[LDA] PdPt3Se8 (R-3): unit cell volume (hexagonal axes) = 678.8 Å³, number of atoms in the cell = 36
[PBE+U] CaCo3Sn4O12 (Im-3): unit-cell volume (40 atoms) = 476.0 Å³, volume per atom = 11.90 Å³
[r2SCAN+rVV10] SrCd2As2 (P-3m1): volume of the unit cell (Z = 1) = 127.2 Å³, volume per atom = 25.43 Å³
[r2SCAN] MgPb2Sn2S5 (R3m): unit cell volume (hexagonal axes) = 721.7 Å³, number of atoms in the cell = 30, volume per atom = 24.06 Å³
[r2SCAN] calcium zirconium oxide (Imma): unit cell volume (20 atoms) = 262.9 Å³
[r2SCANh] Cu16AlB15OSe31 (P1): volume of the unit cell = 1087 Å³, number of formula units Z = 1, volume per atom = 16.98 Å³
[HSE06] γ-trisilicon tetranitride (Fd-3m): cell volume = 457.9 Å³, number of formula units Z = 8, volume per atom = 8.176 Å³
[r2SCAN+rVV10] CsKVS3 (C2/m): unit cell volume (Z = 4) = 713.8 Å³